Computed values

formula & space group & functional & result \\
\hline
RbPaH2Cl8 & P-1 & r2SCAN+rVV10 & electron DOS mass mde 31 m_0; effective DOS Nc (T = 300 K) 4.3e+21 per cm³; energy difference between the first and second conduction bands 0.26 eV; mh 4.6 m_0; density of states effective mass of holes 6.9 m_0; effective density of states for holes at room temperature 4.6e+20 per cm³ \\
Ca5Ge5Si2 & C2/m & DFT-r2SCAN & plasma frequency 2.93 eV; rms band velocity at the Fermi level 4.48 ×10⁵ m/s; λ × ρ0 27.7 ×10⁻¹⁶ Ω m²; lowest plasma frequency ωp 1.89 eV; plasma frequency along the direction where it is highest 3.35 eV; electrical resistivity times electron mean free path (ρ·λ) for transport along the best axis 21.1 ×10⁻¹⁶ Ω m² \\
C13H15ClO7 & P1 & r2SCAN+rVV10 shifted to the HSE06 gap & RI at 589 nm (vibration direction 52° from a) 1.57; refractive index at 589 nm at 38° to the c axis 1.88; RI at 589 nm (vibration direction 51° from a) 2.14 \\
ordered GaP0.2As0.8 & I-4m2 & GFN1-xTB (tight binding) & softest optical mode frequency at q = 0 (negative if unstable) 51.51 cm-1 \\